{"compound": "ZrRu3", "space_group": "Pm-3m", "method": "DFT-PBEsol", "unit cell volume [Å³]": 59.82, "number of atoms in the cell": 4}
{"compound": "calcium tetraborate", "space_group": "#31", "method": "DFT-r2SCAN", "unit cell volume [Å³]": 193.7, "number of formula units Z": 2, "volume per atom [Å³]": 8.070}